When SrAl2(PO4)2F2 (space group P2_12_12_1, orthorhombic) is calculated with r²SCAN, the rms displacement u_rms of F along [100] at T = 298 K is 0.087 Å, the root-mean-square displacement of fluorine atoms along b at 298 K is 0.084 Å and the F c-axis RMS displacement at 298 K is 0.087 Å.
When Ti3IrO (space group Cmcm, orthorhombic) (element: O) is calculated with r²SCAN, with a core hole, the mean O 1s core-level binding energy from core-hole calculations is 532.16 eV and the site-to-site spread in O 1s binding energy (max − min) is 0.00 eV.
When Ta2Nb2GeSi (space group P4mm, tetragonal) is calculated with PET-OMat-S (machine-learned potential), the G_VRH is 45.32 GPa, the Hill Young's modulus EH is 125.7 GPa, the C11 is 221.7 GPa, the C12 is 217.1 GPa, the C13 is 102.5 GPa and the C33 is 374.8 GPa.
When CdSiP2 (space group I-42d, tetragonal) ((001)-plane biaxial strain: -1%) is calculated with PET-OMat-S (machine-learned potential), the V/N is 21.5 Å^3/atom.
We ran GGA-PBEsol on the (110) surface of Sc5Bi4Te (space group I4/m) (13.2 Å film) and found that its density of states within about 0.2 eV of the Fermi energy is 0.307 states/eV per atom.
When Ni3Sb (space group Pmmn, orthorhombic) is calculated with r²SCAN, the calculated density is 9.87 g/cc, the formation energy with respect to competing phases is 27 meV/atom, the cohesive energy Ec is 4.23 eV/atom and the density of states at the Fermi energy is 0.70 per eV per atom.
We ran r²SCAN on Ba2MgIr4Ge4 (space group Cmcm, orthorhombic) and found that its modulus of the magnesium nuclear quadrupole coupling e²Qq/h is 14.5 MHz and its highest-frequency Mg NQR line is 4.21 MHz.
We ran HSE06+BSE on Ba2HgMoO6 (space group Fm-3m, cubic) and found that its lowest direct exciton binding energy is 0.628 eV, its optical gap (lowest bright exciton) is 3.033 eV, its strong-absorption onset (α = 10 μm⁻¹) is 2.945 eV, its reflectivity at 589 nm is 17.54 % and its real refractive index (589 nm) is 2.441.
When BiSb7Te12 (space group C2/m, monoclinic) is calculated with r²SCAN+rVV10, the mh* (DOS) is 0.12 m₀, the effective density of states for holes at T = 300 K is 1e+18 cm^-3 and the energy spacing of the two uppermost valence bands is 0.47 eV.
We ran r²SCAN+D4 on Rb2Cd2F4BrCl (space group I4mm, tetragonal) and found that its wavenumber of the lowest-lying optical phonon at the Brillouin zone centre (negative if imaginary) is 58.62 cm^-1, its mean electronic dielectric constant ε∞ is 2.455, its isotropically averaged refractive index n(λ → ∞) is 1.567 and its birefringence (ne − no) is 0.054.
When La3RhSi3 (space group C2/m, monoclinic) is calculated with r²SCAN, the enthalpy of formation is -0.86 eV/atom.
When PdF2 (space group P21/c) is calculated with r²SCAN, the conduction-band effective mass is 6.80 m₀.
We ran r²SCAN+U on AcMnGeO5 (space group C2/c, monoclinic) and found that its Vzz(Ge) is 4.99 ×10²¹ V/m², its EFG asymmetry parameter η at the Ge site is 0.41, its modulus of the germanium nuclear quadrupole coupling e²Qq/h is 23.6 MHz and its highest-frequency Ge NQR line is 3.89 MHz.
We ran r²SCAN with HSE06 band edges on the SiO2–Ta3Fe interface (remark: a learned potential made the glass; doubtful) and found that its barrier height ΦBp is 5.256 eV.
We ran r²SCAN on Pd5Te (space group Cmmm, orthorhombic) and found that its CIELAB lightness is 83, its CIE a* is 0.00, its b* value is 4 and its metric chroma C*ab is 4.
When La4GeCBi (space group Cmcm) is calculated with r²SCAN, the Vzz(Bi) is -17.4 ×10²¹ V/m², the EFG asymmetry parameter η at the Bi site is 0.65, the modulus of the bismuth nuclear quadrupole coupling e²Qq/h is 178 MHz and the highest-frequency Bi NQR line is 28.6 MHz.
When TiNiRhGa (space group F-43m, cubic) is calculated with r²SCAN, the real part of the dielectric function at 633 nm is 7.7 and the ε2 at 633 nm is 21.
When Sr3Al2P4 (space group C2/c, monoclinic) is calculated with r²SCAN, the energy spacing of the two uppermost valence bands is 0.33 eV.
We ran r²SCAN+rVV10 on AsI (space group C2/m, monoclinic) and found that its conduction-band effective mass is 0.27 m₀.
When the Pt(111)/LiCl(110) interface is calculated with r²SCAN+rVV10 with HSE06 band edges, the barrier height ΦBn is 4.63 eV.
When a (001) film of AuCuIn (about 14 Å thick (on the ordered crystal's own axes)) is calculated with HISS, the E_vac − EF is 4.35 eV.
We ran HSEsol+SOC on the (100) surface plane of CsRbOsO4 (space group I-4, tetragonal) (t_film = 13.2 Å) and found that its surface ionisation energy is 4.98 eV.
When BaMgWF7 (space group P2_1/c, monoclinic) is calculated with HSE06, the largest absolute integrated magnetization in any W atomic sphere is 1.46 μB.
We ran r²SCAN + spin-orbit coupling on V3CrMn4 (space group P4/mmm, tetragonal) and found that its magnetic anisotropy energy density is 0.055 MJ/m³, its anisotropy energy E_ani is 0.0047 meV per magnetic atom and its μ₀M_spin is 0.12 T.